First-principles data

* C5H5ClN2 [P2_1/c, #14]: r²SCAN+rVV10 principal EFG component Vzz at the Cl site 33.2 ×10²¹ V/m², η of the EFG at Cl 0.14, Cl NQCC (absolute value) 65.5 MHz, highest-frequency Cl NQR line 32.9 MHz
* CaB3C [P4/mbm, #127]: DFT (r2SCAN) charge-current spin polarization Pj (majority spin positive) 0.00 %, minimum directional plasma frequency 3.65 eV, largest principal plasma frequency 4.54 eV, ρ × λ 23.3 10⁻¹⁶ Ω m², resistivity–mean free path product along the most favorable axis 18.1 10⁻¹⁶ Ω m², resistivity times electron mean free path along the axis where the product is largest 27.2 10⁻¹⁶ Ω m²
* Ni4AuSn [C2/m], on the lattice of Ni4CuSn: DFT (PBEsol) nearest-neighbor distance averaged over all atoms 2.514 Å, Au-site bond length averaged over the 12 nearest neighbours 2.571 Å
* AgTi2S4 [Fd-3m, #227]: DFT (r2SCAN) 11 component of the elastic stiffness tensor in Voigt notation 110 GPa, 12 component of the elastic stiffness tensor in Voigt notation 75.7 GPa, 44 component of the elastic stiffness tensor in Voigt notation 32.6 GPa
* La6Si2AsTe3 [C2/m]: r²SCAN+rVV10 ⟨q_Bader⟩(La) 1.58 e, ⟨q_Bader⟩(Si) -1.90 e, ⟨q_Bader⟩(As) -1.75 e, ⟨q_Bader⟩(Te) -1.32 e
* U(PO4)Cl [Cmcm, #63]: r²SCAN+U vibrational Helmholtz energy A_vib at 50 K 75 meV per atom, vibrational Helmholtz energy A_vib at 100 K 73 meV per atom, vibrational Helmholtz energy A_vib at 200 K 62 meV per atom, vibrational Helmholtz energy A_vib at 298 K 43 meV per atom, vibrational Helmholtz energy A_vib at 600 K -49 meV per atom, vibrational Helmholtz energy A_vib at 1000 K -224 meV per atom
* BaCaAs2O7 [P-1, #2], electron transport: HSE06+SOC S at carrier concentration 1e+18 cm⁻³ and T = 600 K -490 μV/K, S at carrier concentration 1e+19 cm⁻³ and T = 600 K -294 μV/K, S at carrier concentration 1e+20 cm⁻³ and T = 600 K -122 μV/K
* La2PdAu3Ge4 [P4mm, #99]: DFT (r2SCAN) 11 component of the elastic stiffness tensor in Voigt notation 148 GPa, 12 component of the elastic stiffness tensor in Voigt notation 74.4 GPa, 13 component of the elastic stiffness tensor in Voigt notation 90.6 GPa, 33 component of the elastic stiffness tensor in Voigt notation 150 GPa, 44 component of the elastic stiffness tensor in Voigt notation 41.1 GPa, 66 component of the elastic stiffness tensor in Voigt notation 32.5 GPa